{"formula": "Os(0001) on LiTaO3(10−10) (lithium niobate structure)", "xc": "r2SCAN+rVV10 with HSE06 band edges", "n-type SBH [eV]": 1.64}
{"formula": "amorphous Sc2O3 on Si", "xc": "r2SCAN with hybrid band edges", "remark": "a learned potential made the glass; this method failed its lab check", "electron tunneling barrier [eV]": 1.386, "hole tunneling barrier [eV]": 3.274}
{"formula": "MgGeN2(100) (Pna21) contacted by Hf2Si(101) (I4/mcm)", "xc": "r2SCAN+rVV10 with HSE06 band edges", "remark": "this method failed a lab check: a barrier's change between two metals on one substrate", "n-type SBH [eV]": 1.63, "p-type SBH [eV]": 2.54}
{"formula": "Td-WTe2 contact to single-layer WSSe (S side down)", "xc": "r2SCAN+rVV10 with HSE06 band edges", "remark": "this method failed a lab check: a barrier's change between two contacts, against spectra", "n-type SBH [eV]": 0.57, "p-type SBH [eV]": 1.36}